Simulation summary

formula	space group	theory	bulk modulus B0 [GPa]	experiment
spinel ZnGa2O4	Fd-3m	r2SCAN	197	bulk modulus = 233 GPa (spinel)